First-principles data

HSE06 gives Li2Ti(BO3)2 (R-3) an E<sub>f</sub> of -2.65 eV per atom.

r2SCAN+rVV10 predicts that KH4F5 (Cmcm) has an E<sub>f</sub> of -2.00 eV per atom.

As measured, AlN (P63mc) has a formation enthalpy of -76.1 kcal/mol (298 K, dissociation pressure). PBEsol gives wurtzite AlN (P63mc) an E<sub>f</sub> of -1.50 eV per atom.

r2SCAN+rVV10 predicts that RbFeS2 (Immm) has an E<sub>f</sub> of -1.05 eV per atom.